Calculated properties

We ran r2SCAN+rVV10 on ScSbTe₃ [No. 62] and found that its hole mass (along b) is 0.68 m_e, its hole mass (along a) is 0.73 m_e and its hole mass (along c) is 1.0 m_e.

We ran r²SCAN on Na₂BiSbS₄ [No. 10] and found that its electron mass (along b) is 0.20 m_e, its electron mass (along a) is 0.20 m_e and its electron mass (normal to the ab plane) is 2.8 m_e.

We ran r2SCAN+rVV10 with HSE06 band edges on a substitutional Ni impurity at the Mg site (Ni_Mg) in Sr₂MgSb₂ [No. 36] and found that its transition level above valence band (0/-1) is 0.73 eV and its transition level below conduction band (0/-1) is 0.63 eV.

We ran r²SCAN on BaLaCuTiO₆ [No. 51] (remark: With all its spins parallel, the crystal lies 88 meV per spin above this order in r2SCAN, which is far less than in the model. So its spins don't follow the model, and none of these values can be relied on) and found that its Neel temperature is 519 K, its mean field temperature is 870 K, its Curie Weiss temperature is -714 K, its magnon bandwidth is 637 meV and its fastest magnon speed is 170 km/s.

We ran r2SCAN+rVV10 on a neutral In vacancy in In2TeS2 [I41md] (In-rich) and found that its formation energy is 3.53 eV.

We ran r²SCAN on a neutral Mo antisite on the Sc site (Mo_Sc) in Sc₂MoAl₃ [No. 166] (supercell size: 24 atoms) and found that its density of states within about 0.4 eV of the Fermi level is 0.666 states/eV per atom.

We ran r²SCAN on CeEuPt₂Ge₄ [No. 38] and found that its electrons per atom (filled shells, Ce 5d) is 2.1, its band centre from the Fermi level (filled shells, Ce 5d) is -2.66 eV, its electrons per atom (filled shells, Ce 4f) is 1.2, its band centre from the Fermi level (filled shells, Ce 4f) is -0.37 eV, its electrons per atom (filled shells, Eu 5d) is 1.8 and its band centre from the Fermi level (filled shells, Eu 5d) is -3.33 eV.

We ran vdW-DF3-opt1 on Rb₂NbBr₂I₄ [No. 12] and found that its density of states within about 0.2 eV of the Fermi level is 1.093 states/eV per atom.

When spinel FeV₂O₄ is calculated with DFT-LDA, the formation energy is -2.14 eV/atom.

When a substitutional N impurity at the O site (N_O) in BaGa₂Si₂O₈ [No. 15] (at (0.14, 0.12, 0.73), Wyckoff 8f) is calculated with r2SCAN with HSE06 band edges, the emission width at 300 K (hole capture at charge -1) is 0.75 eV.

We ran HSE on CoCu₄ [No. 12] (remark: doubtful) and found that its volume is 11.9 Å³/atom.

We ran r²SCAN on SrMgSF₂ [No. 99] and found that its electron mass (in the ab plane) is 0.51 m_e and its electron mass (along c) is 0.36 m_e.